Formula & Symmetry & Theory & Result \\
\hline
rutile SnO2 & P42/mnm & LAK & unit cell volume 73.97 Å³; number of atoms in the cell 6; volume per atom 12.33 Å³ \\
cubic TiMg$_{4}$SiO$_{8}$ & F-43m, no. 216 & MACE-MPA-0 (machine-learned potential) & unit cell volume 577.9 Å³; number of formula units Z 4 \\
monoclinic ZrScN & Cm, no. 8 & r2SCAN & unit cell volume (Z = 42) 1949 Å³ \\
monoclinic CoMnSi$_{2}$ & P2$_{1}$, no. 4 & r2SCAN & unit cell volume (Z = 2) 88.88 Å³ \\
cubic CoAgK$_{2}$F$_{6}$ & Fm-3m, no. 225 & SevenNet-0 (machine-learned potential) & unit cell volume 608.7 Å³; number of formula units Z 4 \\
orthorhombic CaSr$_{3}$S$_{3}$O & Amm2, no. 38 & PBEsol & unit cell volume 380.6 Å³; number of formula units Z 2 \\
BaSrTa2N2O4 & I4mm & r2SCAN+rVV10 & unit cell volume 273.8 Å³; number of formula units Z 2 \\
triclinic C$_{10}$H$_{11}$NO$_{3}$S & P-1, no. 2 & r2SCAN+rVV10 & unit cell volume (52 atoms) 480.5 Å³ \\